Computed values

DFT (r2SCAN) predicts that cubic ZnNiTiMg (F-43m) has an unscreened Drude plasma energy of 3.29 eV, a lowest bulk plasmon energy of 14.09 eV, an absorptance averaged over the solar spectrum in the opaque limit of 43 %, a visible transmittance T_vis at a film thickness of 10 nm of 23 % and an average interband contribution to Im(ε) in the 800–2500 nm range of 45. r²SCAN+rVV10 gives RbSmO2 (10-14) on CuGaS2 (110) a work of separation of 0.786 J/m², a minimum distance across the interface d_min of 1.82 angstrom and an interface dipole potential of -2.31 eV. DFT (r2SCAN) predicts that tetragonal Pt2RuLa3 (P4/mmm) has a mean atoms-in-molecules (AIM) charge on La of 1.42 e, a mean atoms-in-molecules (AIM) charge on Ru of -1.37 e and a mean atoms-in-molecules (AIM) charge on Pt of -1.44 e. r²SCAN + SOC predicts that hexagonal Zn2CuSr2P3 (P6_3/mmc) (remark: The undoped crystal's own electrons and holes change the coefficient by 10 μV/K or more up to 10¹⁹ per cm³ at 600 K and up to 10²⁰ at 900 K, and the second set's often at heavier doping and lower temperature too. Those values hang on the gap, and on giving electrons and holes the same relaxation time. r2SCAN usually makes a gap too narrow. HSE06 gives these bands a gap of 0.81 eV) has an undoped a-axis Seebeck coefficient at 300 K of 310 μV/K, an undoped a-axis Seebeck coefficient at 600 K of 146 μV/K and an undoped a-axis Seebeck coefficient at 900 K of 81 μV/K. DFT (r2SCAN) gives Pt5Se4 (P21/c) a mean atoms-in-molecules (AIM) basin volume for Pt of 18.5 Å3 and a mean atoms-in-molecules (AIM) basin volume for Se of 19.1 Å3. DFT (r2SCAN) predicts that tetragonal ordered Cd0.5Zn0.5GeAs2 (I-4) (at 300 kelvin) has a lattice contribution to the thermal conductivity along a within one grain of size 100 nm of 4.3 W/(m K), a lattice thermal conductivity along the b axis within a single 100 nm grain of 4.3 W/(m K) and a κ_L along c in a single 100 nm grain of 3.8 W/(m K). DFT-PBEsol gives orthorhombic ULi3O4 (Cmmm) a largest atomic spin magnetic moment of 0.772 μ_B and an energy difference ΔE with respect to the I4/mmm ordered configuration of 60.20 meV per atom. DFT (r2SCAN) gives orthorhombic magnesium selenite (Pnma) an isochoric specific heat capacity (298 K) of 0.620 kJ/(kg K). DFT (r2SCAN) predicts that trigonal MnTlAs3S6 (P31c) has a m_e* (∥ ab) of 2.1 m0 and an effective electron mass in the c direction of 0.85 m0. DFT (r2SCAN) gives glassy indium tin gallium oxide (Sn/(In+Sn+Ga) = 0.37, Ga/(In+Sn+Ga) = 0.18) (remark: a learned potential made the glass) a static relative permittivity ε_r of 14.456. r²SCAN+rVV10 predicts that PaPuSe4 (P4/mmm) has a Pa 6d PDOS at E_F (states/eV/Pa atom) of 0.010, a Pa 5f PDOS at E_F (states/eV/Pa atom) of 0.43, a Pu 6d PDOS at E_F (states/eV/Pu atom) of 0.024, a Pu 5f PDOS at E_F (states/eV/Pu atom) of 0.15 and a Se 4p PDOS at E_F (states/eV/Se atom) of 0.009. DFT (r2SCAN) predicts that Sr4GaBi (C2/c) has a volume dependence of the magnetic moment, ∂ln m/∂ln V of 0.34 and a bulk modulus under hydrostatic loading of 20.5 GPa.